DFT results

## orthorhombic cobalt diarsenide (CoAs2) [Pnnm]
DFT-PBEsol results
unit-cell volume (6 atoms): 90.55 Å³